## VGeAs (space group I4mm)
optB88-vdW results
volume of the unit cell (Z = 2): 93.72 Å³
volume per atom: 15.62 Å³